First-principles data

1. LiBiZnF6 in P-31c: DFT (r2SCAN) E(VB) − E(VB−1) 0.51 eV
2. TlBa2ReN4 in P2_1/m: DFT (r2SCAN) E(VB) − E(VB−1) 0.00 eV
3. K4NaCuO2Se in P4/mmm: r2SCAN+rVV10 E(VB) − E(VB−1) 0.00 eV
4. Rb2Nd(NO3)5·4H2O in Cc: DFT (r2SCAN) E(VB) − E(VB−1) 0.00 eV